DFT results

We ran r2SCAN+rVV10 on orthorhombic Ba4TeSe3 [Pmmm, orthorhombic] and found that its m_e* (DOS) is 0.88 m₀, its N_c at 300 K is 2.1e+19 per cm³, its spacing of the two lowest CBs is 0.00 eV, its m_h* is 0.76 m₀, its hole density-of-states effective mass is 1.1 m₀ and its effective density of states in the valence band at 300 K is 3.1e+19 per cm³.
We ran r²SCAN on Ag2AuSbS4 [Pmn21] and found that its m_e* (DOS) is 0.36 m₀, its N_c at 300 K is 5.4e+18 per cm³, its spacing of the two lowest CBs is 0.16 eV, its m_h* is 1.2 m₀, its hole density-of-states effective mass is 3.1 m₀ and its effective density of states in the valence band at 300 K is 1.3e+20 per cm³.
When monoclinic PbP7 (lead phosphide) [P21/c, monoclinic] is calculated with r²SCAN, the m_e* (DOS) is 1.7 m₀, the N_c at 300 K is 5.5e+19 per cm³, the spacing of the two lowest CBs is 0.03 eV, the m_h* is 0.51 m₀, the hole density-of-states effective mass is 0.73 m₀ and the effective density of states in the valence band at 300 K is 1.6e+19 per cm³.
We ran r2SCAN+rVV10 on triclinic C24H24N10O8Zn [P-1, triclinic] and found that its m_e* (DOS) is 2.5 m₀, its N_c at 300 K is 9.8e+19 per cm³, its spacing of the two lowest CBs is 0.29 eV, its m_h* is 15 m₀, its hole density-of-states effective mass is 11 m₀ and its effective density of states in the valence band at 300 K is 9.2e+20 per cm³.
When FrAlSe2 [C2/c] is calculated with r2SCAN+rVV10, the m_e* (DOS) is 0.25 m₀, the N_c at 300 K is 3.1e+18 per cm³, the spacing of the two lowest CBs is 0.83 eV, the m_h* is 1.8 m₀, the hole density-of-states effective mass is 3.4 m₀ and the effective density of states in the valence band at 300 K is 1.6e+20 per cm³.
When CH7CuN9 [C2/c] is calculated with r2SCAN+rVV10, the m_e* (DOS) is 18 m₀, the N_c at 300 K is 1.9e+21 per cm³, the spacing of the two lowest conduction bands in the spin channel of the CBM is 1.88 eV, the m_h* is 1.5 m₀, the hole density-of-states effective mass is 3.7 m₀ and the effective density of states in the valence band at 300 K is 1.8e+20 per cm³.
When BaZn(SeO3)2 [P21/c] is calculated with r²SCAN, the m_e* (DOS) is 11 m₀, the N_c at 300 K is 8.9e+20 per cm³, the spacing of the two lowest CBs is 0.00 eV, the m_h* is 4.3 m₀, the hole density-of-states effective mass is 4.1 m₀ and the effective density of states in the valence band at 300 K is 2.1e+20 per cm³.
We ran r2SCAN+U on trigonal Tl3Mg2CoF9 (thallium magnesium cobalt fluoride) [P-3m1, trigonal] and found that its m_e* (DOS) is 26 m₀, its N_c at 300 K is 3.2e+21 per cm³, its spacing of the two lowest conduction bands in the spin channel of the CBM is 0.52 eV, its m_h* is 7.7 m₀, its hole density-of-states effective mass is 11 m₀ and its effective density of states in the valence band at 300 K is 9.1e+20 per cm³.